Crystal, Functional, Result
P63/mmc Hf(10-10) on a Fm-3m YN(100) substrate, r²SCAN+rVV10, shortest distance across 2.10 Å; interface dipole 1.32 eV
R32 Ni3Se2(10-11) on Ia-3 Gd2O3(110), r²SCAN+rVV10, shortest distance across 1.86 Å; interface dipole 1.42 eV
"Fd-3m Si(111) on a R-3m RbErO2(0001) substrate, fit 2", r²SCAN+rVV10, shortest distance across 3.86 Å
Fm-3m Pt(111) on a P63/mmc LiNbO2(0001) substrate, r²SCAN+rVV10, shortest distance across 2.73 Å; interface dipole 4.04 eV
R-3 Pd20Te7(10-11) on a Pmn21 Cu2ZnSiS4(110) substrate, r²SCAN+rVV10, shortest distance across 2.35 Å; interface dipole -0.0390 eV
Cmcm HfGe2(010) on an I4/m Ba2CaWO6(110) substrate, r²SCAN+rVV10, shortest distance across 2.00 Å; interface dipole 1.10 eV
Pnma ZrPtGe(001) on P63mc AlN(10-10), r²SCAN+rVV10, shortest distance across 2.06 Å; interface dipole 0.486 eV
"P-4m2 InGaP2(001) [zincblende (100)] on a F-43m AlAs(100) substrate, fit 2", r²SCAN+rVV10, shortest distance across 2.39 Å